* NbV5Mo6 (space group Immm): r2SCAN nearest neighbours (V–Mo) 2.61 Å, nearest neighbours (Nb–Mo) 2.69 Å
* CsCuC2 (space group P4/mmm): vdW-DF3-opt2 lowest optical phonon at the zone centre (negative if imaginary) 27.29 cm⁻¹
* Y4Mg3Rh (space group P4/mmm): r2SCAN resistivity times mean free path along worst axis 23.2 ×10⁻¹⁶ Ω m²
* SrMn(PO4)2 (space group P-3), at 300 K: r2SCAN+U median speed (heat carriers along the best direction) 2.2 km/s, median lifetime (heat carriers along the best direction) 1.1 ps